First-principles data

an independent-particle absorption spectrum (r2SCAN, shifted to HSE06's gap) gives Al8GeO14 (Pmc2_1, no. 26) a calculated absorption onset relative to the band gap of 1.36 eV, a birefringence at 589 nm of 0.002 and a 589 nm refractive index of 1.63.
an independent-particle absorption spectrum (r2SCAN+rVV10, shifted to HSE06's gap) predicts that Na2Cu2SeS (P-6m2) has a calculated absorption onset relative to the band gap of 0.01 eV, a birefringence at 589 nm of 0.586 and a 589 nm refractive index of 2.66.
an independent-particle absorption spectrum (r2SCAN, shifted to HSE06's gap) predicts that Sn3Pt4Zr3YSb (P-43m, no. 215) has a calculated absorption onset relative to the band gap of 0.45 eV, a birefringence at 589 nm of 0.000 and a 589 nm refractive index of 5.26.